| Crystal | Symmetry | Theory | Result |
|---|---|---|---|
| As2 Ga1 In2 P1 | P3m1 | DFT-PBE | cell volume V (6 atoms) 159.9 Å³ |
| As1 Ca1 Na1 O4 | Pnma | SevenNet-0 (machine-learned potential) | cell volume V 416.8 Å³; number of atoms in the cell 28 |
| RbPbH2 | C2 | BEEF-vdW | volume of the unit cell 525.1 Å³; number of atoms in the cell 16; volume per atom 32.82 Å³ |
| Ge7 Si1 | P-4m2 | DFT-HSE06 | unit cell volume 180.4 Å³; number of formula units Z 1 |
| In1 Pu2 Rh2 | P4/mbm | DFT-PBEsol | cell volume V (10 atoms) 201.6 Å³ |
| Ba2Fe5Ge4 | P-1 | DFT-r2SCAN | unit cell volume (11 atoms) 226.7 Å³ |
| Ir2 Mo1 Pt1 | Ama2 | DFT-r2SCAN | volume of the unit cell 234.4 Å³; number of atoms in the cell 16; volume per atom 14.65 Å³ |
| N2 Sn1 Sr1 | R-3m | DFT-r2SCAN | conventional cell volume (hexagonal axes) 173.3 Å³; number of formula units Z 3 |
| C5 Si4 Sn1 | Imm2 | PET-MAD-S 1.6 (machine-learned potential) | unit cell volume 227.5 Å³; number of formula units Z 2 |
| Co2ScSbO6 | R3 | r²SCAN+U | cell volume V (hexagonal axes, Z = 3) 333.6 Å³ |
| tetragonal YC2 | I4/mmm | DFT-PBEsol | unit-cell volume 80.22 Å³; number of atoms in the cell 6 |
| Co2 Mo1 Ru3 | P-6m2 | DFT-r2SCAN | unit-cell volume 78.58 Å³; number of atoms in the cell 6; volume per atom 13.10 Å³ |
| Al4 As1 P1 Sb2 | Cm | DFT-r2SCAN | cell volume 406.8 Å³; number of formula units Z 2; volume per atom 25.42 Å³ |
| Al1 B5 N6 | R3 | PET-OMAD-S (machine-learned potential) | volume of the conventional unit cell (hexagonal axes, 36 atoms) 236.7 Å³ |
| TaWIr6 | P-6m2 | DFT-PBEsol | unit cell volume 115.9 Å³; number of formula units Z 1 |
| Sc6InGa | Fm-3m | DFT-r2SCAN | unit cell volume 710.4 Å³; number of formula units Z 4; volume per atom 22.20 Å³ |
| TaNiGa2 | I4/mmm | SevenNet-l3i5 (machine-learned potential) | cell volume V (Z = 2) 121.9 Å³ |
| Ir1 Ni1 Zn1 | C2/m | DFT-r2SCAN | conventional cell volume 151.8 Å³; number of formula units Z 4 |
| Ga1 Hf2 N1 | P63/mmc | DFT-r2SCAN | volume of the unit cell 123.0 Å³; number of atoms in the cell 8 |
| Cl6 La1 Y1 | P-6 | PET-OMat-S+D3(BJ) (machine-learned potential) | volume of the unit cell (8 atoms) 197.1 Å³; volume per atom 24.63 Å³ |
| Ba2 H4 Pt1 | I4/mmm | LAK | conventional cell volume 257.8 Å³; number of formula units Z 2 |
| Ca1 La1 | P4/nmm | DFT (LDA) | cell volume 141.9 Å³; number of formula units Z 2 |
| ThSi2-type BaGe2 | I41/amd | PET-OMat-S (machine-learned potential) | volume of the conventional unit cell (12 atoms) 344.8 Å³ |
| Ga1 Y9 Zn2 | Cmmm | SG4 | unit-cell volume 644.8 Å³; number of formula units Z 2 |